Computed values

crystal, symmetry, case, method, result, lab value
TlPHSe3, C2/m, -, r2SCAN+rVV10 shifted to the HSE06 gap, "b-axis refractive index at 589 nm 2.86; refractive index n at 21° from [100] (λ = 589 nm) 3.03; n (λ = 589 nm, E at 38° to c) 3.17", -
C4H7LiO6, "P21/c, monoclinic", -, r2SCAN+rVV10 shifted to the HSE06 gap, "b-axis refractive index at 589 nm 1.45; refractive index n for 589 nm light polarised nearly normal to the b–c plane 1.62; n (λ = 589 nm, E at 4° to c) 1.88", -
Ca2FeO3Br, "P4/nmm, tetragonal", -, r2SCAN+U+rVV10 shifted to the HSE06 gap, no(589 nm) 2.05; refractive index nc at 589 nm 2.00, -
Pb2MgUO6, "P21/c, monoclinic", -, r2SCAN shifted to the HSE06 gap, refractive index at 589 nm nearly normal to the ab plane 2.34; b-axis refractive index at 589 nm 2.39; refractive index n at 4° from [100] (λ = 589 nm) 2.42, -
Li2MnTi2S6, "C2/m, monoclinic", -, r2SCAN shifted to the HSE06 gap, refractive index at 589 nm nearly normal to the ab plane 2.87; b-axis refractive index at 589 nm 3.16; refractive index n at 8° from [100] (λ = 589 nm) 3.52, -
CaC2O4·H2O, P21/c, -, r2SCAN+rVV10 shifted to the HSE06 gap, "b-axis refractive index at 589 nm 1.53; refractive index n for 589 nm light polarised nearly normal to the b–c plane 1.61; n (λ = 589 nm, E at 9° to c) 1.70", "refractive index = 1.649 (whewellite, at 589 nm, greatest principal value)"
CaSi(PO4)2, P-3, -, r2SCAN shifted to the HSE06 gap, no(589 nm) 1.67; refractive index nc at 589 nm 1.68, -
C14H18N2O5Zn, "C2/c, monoclinic", -, r2SCAN+rVV10 shifted to the HSE06 gap, "n (λ = 589 nm, E at 12° to c) 1.61; b-axis refractive index at 589 nm 1.85; refractive index n at 15° from [100] (λ = 589 nm) 1.86", -
HgC12N6H8Br2, "P-1, triclinic", -, r2SCAN+rVV10 shifted to the HSE06 gap, "n (λ = 589 nm, E at 26° to c) 1.80; index of refraction at 589 nm for light polarized almost perpendicular to the ac-plane 1.97; refractive index n at 23° from [100] (λ = 589 nm) 2.25", -
LiTlPu2S4, "Cmcm, orthorhombic", -, r2SCAN shifted to the HSE06 gap, index of refraction for a-polarized light (589 nm) 2.42; b-axis refractive index at 589 nm 2.39; refractive index nc at 589 nm 2.53, -
Y4AgBiS8, "R3m, rhombohedral", -, r2SCAN shifted to the HSE06 gap with spin–orbit coupling, no(589 nm) 2.72; refractive index nc at 589 nm 2.75, -
SrYAuTe3, "Cmcm, orthorhombic", -, r2SCAN+rVV10 shifted to the HSE06 gap, index of refraction for a-polarized light (589 nm) 3.45; b-axis refractive index at 589 nm 3.52; refractive index nc at 589 nm 3.55, -
C18H14N4OS, "P21, monoclinic", -, r2SCAN+rVV10 shifted to the HSE06 gap, "n (λ = 589 nm, E at 4° to c) 1.81; b-axis refractive index at 589 nm 1.99; refractive index n for 589 nm light polarised nearly normal to the b–c plane 2.11", -
Sr3TiFe2O9, "P4/mmm, tetragonal", +1.6% uniaxial strain along [110], r²SCAN, index of refraction n for 589 nm light 2.762; index of refraction n for 193 nm light 1.361, -
apatite-type NaSr3Y(PO4)3F, "P-3, trigonal", -, r2SCAN shifted to the HSE06 gap, no(589 nm) 1.66; refractive index nc at 589 nm 1.65, -
Fe15O16, "C2/m, monoclinic", -, r2SCAN+U shifted to the HSE06 gap, refractive index n at 4° from [100] (λ = 589 nm) 2.28; b-axis refractive index at 589 nm 2.29; refractive index at 589 nm nearly normal to the ab plane 2.56, -